Calculated properties

triclinic PdP3O9 [P-1] / r²SCAN and HSE06 / static dielectric constant ε0: 5.3
α-Cs2MoO4 [Pnma] / DFT (r2SCAN) / static dielectric constant ε0: 7.3
orthorhombic Rb2Te2 [Pbam] / HSEsol / static dielectric constant ε0: 8.8
triclinic C10H16Li4N2O10 [P-1] / r²SCAN and r²SCAN+rVV10 / static dielectric constant ε0: 4.3
monoclinic MgTi2O5 [P21] / DFT (r2SCAN) / static dielectric constant ε0: 22.8 [measured: MgTi2O5 (pseudobrookite type, Cmcm): static permittivity 16 (ceramic, 293 K, at 1 MHz)]
hexagonal BaZnCO3F2 [P63/m] / DFT (r2SCAN) / static dielectric constant ε0: 10.4
monoclinic NaScSTe [Cc] / DFT (r2SCAN) / static dielectric constant ε0: 12.6
monoclinic Sr2Sn(OH)8 [P21/c] / DFT (r2SCAN) / static dielectric constant ε0: 8.5
monoclinic NbO2 [P21/c] / DFT (r2SCAN) / static dielectric constant ε0: 35.9 [measured: NbO2 (low-temperature phase (distorted rutile), I41/a): static permittivity 28 (in the basal plane, 298 K, IR reflectance oscillator fit)]
rhombohedral RbMg4Sb3 [R-3m] / DFT (PBEsol) (remark: doubtful) / static dielectric constant ε0: 14.4
monoclinic SrBiBO4 [C2/m] / DFT (r2SCAN) / static dielectric constant ε0: 29.0
Cu2C5NH4SCl [Pc] / DFT (r2SCAN) / static dielectric constant ε0: 5.7
tetragonal Mg4HgO5 [I4/m] / DFT (PBEsol) / static dielectric constant ε0: 23.9
tetragonal Mg3GeTe4 [I-42m] / r²SCAN and r²SCAN+rVV10 / static dielectric constant ε0: 9.9
Ca2InNbO6 [P21/c] / PBE0 / static dielectric constant ε0: 28.5 [measured: Ca(In0.5Nb0.5)O3 (alloy, perovskite): static permittivity 30 (ceramic, microwave frequency)]
hexagonal KAuBr2 [P63/mmc] / DFT (PBEsol) / static dielectric constant ε0: 4.0
triclinic LiSeO4 [P-1] / DFT (PBEsol) / static dielectric constant ε0: 6.5
scheelite-type EuMoO4 / PBEsol+U / static dielectric constant ε0: 10.7
calcium titanate-type MgAl2O4 / DFT (r2SCAN) / static dielectric constant ε0: 14.1 [measured: MgAl2O4 (spinel, Fd-3m): static permittivity 8.18 (single crystal, at 1 MHz, two-terminal with edge corrections)]
tetragonal BaBr2F8 [I-4] / DFT (r2SCAN) / static dielectric constant ε0: 8.9
orthorhombic Sm3AlS6 [Cmc21] / DFT (r2SCAN) / static dielectric constant ε0: 12.5
brownmillerite Sr2In2O5, (100) biaxial strain, ε = -1.2% / DFT (r2SCAN) / static dielectric constant ε0: 12.9
rhombohedral Mg3ScGaO6 [R3m] / DFT (PBEsol) / static dielectric constant ε0: 12.3
orthorhombic Ba2YScO5 [Cmc21] / DFT (r2SCAN) / static dielectric constant ε0: 18.8
rhombohedral TiNb3O6 [R-3] / hybrid DFT (HSE06) / static dielectric constant ε0: 19.0
monoclinic HfMo2O8 [C2/c], (001) biaxial strain, ε = +1% / DFT (PBEsol) / static dielectric constant ε0: 13.3
rhombohedral K4BeP2 [R-3m] / r²SCAN and r²SCAN+rVV10 / static dielectric constant ε0: 7.6
rhombohedral CaPbSe2 [R-3m] / DFT (PBEsol) (remark: doubtful) / static dielectric constant ε0: 26.3
rhombohedral LiAl2BiO6 [R3] / r²SCAN+D3(BJ) / static dielectric constant ε0: 12.1
HgBeTe2 [Pmc21] / r²SCAN and r²SCAN+rVV10 / static dielectric constant ε0: 13.6
monoclinic AgZnNiF6 [C2/c] / r²SCAN+U and HSE06 / static dielectric constant ε0: 6.5
monoclinic N2TeSe2 [C2/m] / r²SCAN and r²SCAN+rVV10 / static dielectric constant ε0: 71.9